DFT results

formula	symmetry	theory	result
triclinic MnC₄H₄O₄·4H₂O	No. 2	HSE06 hybrid DFT	largest magnitude of the magnetisation integrated over one Mn-centred atomic sphere 4.27 μ_B
triclinic MgCu₆OF₁₁	No. 1	HSE06 hybrid DFT	largest magnitude of the magnetisation integrated over one Cu-centred atomic sphere 0.80 μ_B; largest magnitude of the magnetisation integrated over one O-centred atomic sphere 0.25 μ_B
monoclinic BiRhSr₃	No. 12	HSE06 hybrid DFT	largest magnitude of the magnetisation integrated over one Rh-centred atomic sphere 0.37 μ_B
ZnTiW(PO4)3	R3c	HSE06 hybrid DFT	largest magnitude of the magnetisation integrated over one W-centred atomic sphere 1.33 μ_B; largest magnitude of the magnetisation integrated over one Ti-centred atomic sphere 0.13 μ_B